Simulation summary

Calculations on Y4PdAu2Zn (R-3m, No. 166) (+2% uniaxial strain along [11-20]) with PET-OMat-S (machine-learned potential) yield an E(ε) − E(0) of 2.104 meV/atom and a stress along the uniaxial loading direction (positive for tension) of 1.487 GPa.
Calculations on Ca3Pt2Zn2As4 (P-3m1, No. 164) with r²SCAN yield a calculated bandgap of 0.00 eV.
With r²SCAN, we obtain for Mn2PtAu6 (C2/m, No. 12) a product of resistivity and electron mean free path along the least favourable axis of 21.5 ×10⁻¹⁶ Ω m².
With r2SCAN+rVV10, we obtain for RbTlWS4 (P21/m, No. 11) an average net Bader charge per Rb atom of 0.82 e, an average net Bader charge per Tl atom of 0.70 e, an average net Bader charge per W atom of 1.80 e and an average net Bader charge per S atom of -0.83 e.